Computed values

Task: estimate the DFT (PBEsol) result for Rb2CdIn4As [P4mm].
Answer: cell volume per atom 30.1 Å^3/atom